Simulation summary

formula  space group  theory  calculated electronic band gap [eV]
C6H6AgBF4N4  Pc  HSE06 hybrid DFT  4.59